{"compound": "CaCuO7P2", "space_group": "P2_1/c", "method": "r2SCAN+U", "enthalpy of formation [eV atom⁻¹]": -2.5}
{"compound": "Co2Te3O8", "space_group": "C2/c", "method": "r2SCAN+U", "1D u_rms(Co) at 298 K [Å]": 0.088, "1D u_rms(Te) at 298 K [Å]": 0.087, "1D u_rms(O) at 298 K [Å]": 0.104}
{"compound": "CoMgN", "space_group": "P4_2/mmc", "method": "DFT (r2SCAN)", "total magnetic moment per atom [μB/atom]": 0.0}
{"compound": "LaCoSn3", "space_group": "I4mm", "method": "DFT (r2SCAN)", "imaginary part of the interband dielectric function at 0.5 eV": 53, "imaginary part of the interband dielectric function at 0.75 eV": 28, "imaginary part of the interband dielectric function at 1 eV": 37, "imaginary part of the interband dielectric function at 1.25 eV": 38, "imaginary part of the interband dielectric function at 1.5 eV": 29, "imaginary part of the interband dielectric function at 2 eV": 23}